KScC2O6 in R-3, No. 148, on the lattice of KTlC2O6 by DFT (r2SCAN) => median optical transition energy E_med 10.45 eV
Ca2Si3O8 in C2/m, No. 12, +0.5% biaxial strain in the (001) plane by DFT-PBEsol => median optical transition energy E_med 11.73 eV, elastic strain energy 0.280 meV per atom, mean in-plane stress σ∥ (positive = tensile) 1.164 GPa
CuAgSc2S4 in P2221, No. 17, 2 + 2 superlattice by DFT (r2SCAN) => median optical transition energy E_med 4.509 eV
Zr2PtS6 in P-31m, No. 162, +2% biaxial strain in the (0001) plane, other dimensions held by r²SCAN+D3(BJ) => median optical transition energy E_med 3.781 eV, elastic strain energy 7.248 meV per atom, mean in-plane stress σ∥ (positive = tensile) 2.658 GPa
FrKAlAgCl6 in F-43m, No. 216 by DFT (r2SCAN) => median optical transition energy E_med 10.12 eV
TiO2-II in Pbcn by hybrid DFT (HSE06) => median optical transition energy E_med 6.961 eV
InGa4AlSb6 in Pmm2, No. 25 by MS0 => median optical transition energy E_med 3.235 eV
RbMgBiCl6 in P312, No. 149, at 3 GPa by DFT-PBEsol => median optical transition energy E_med 8.085 eV
In4Hf2SnO12 in P1 by hybrid DFT (HSE06) => median optical transition energy E_med 10.19 eV
HfSi3C4 in Amm2, No. 38, Amm2 order by GW (G0W0@r²SCAN) => median optical transition energy E_med 6.395 eV
Ag3PO4 in P-43n, +0.8% uniaxial strain along [001] by DFT (r2SCAN) => median optical transition energy E_med 8.277 eV, elastic strain energy 0.136 meV per atom, uniaxial stress (tension positive) 0.470 GPa
BaZrPbO5 in C2/c, No. 15 by HLE17 => median optical transition energy E_med 6.150 eV